Computed values

Crystal & Symmetry & Functional & Total spin moment per formula unit [μB] \\
\hline
AlFeAc$_{2}$O$_{6}$ & Cmmm & r²SCAN+U & 0.00 \\